DFT results

monoclinic LaIr3P2 in C2/m
functional: r2SCAN meta-GGA
resistivity times mean free path along worst axis: 78.4 ×10⁻¹⁶ Ω m²

La2Ni3Ga2 in Cmcm
functional: r2SCAN meta-GGA
resistivity times mean free path along worst axis: 24.2 ×10⁻¹⁶ Ω m²

Y2Pd5Ag in I4/mmm
functional: r2SCAN meta-GGA
resistivity times mean free path along worst axis: 24.3 ×10⁻¹⁶ Ω m²

triclinic CuNiSe2 in P-1
functional: r2SCAN meta-GGA
resistivity times mean free path along worst axis: 51.7 ×10⁻¹⁶ Ω m²